formula, space group, functional, result
ordered Zr0.5Ti0.5AuAl, C2/m, r²SCAN+SOC, unit cell volume 207.2 Å³; number of atoms in the cell 12; volume per atom 17.27 Å³
Mn4 Ni1 O8 Zn1, C2/m, PBE+U, unit cell volume 640.1 Å³; number of atoms in the cell 56
Na2TaNbS6, R3, GGA-PBEsol, unit cell volume (hexagonal axes) 664.0 Å³; number of atoms in the cell 30
Cu4 Ti3, I4/mmm, BEEF-vdW, unit cell volume (14 atoms) 199.3 Å³; volume per atom 14.24 Å³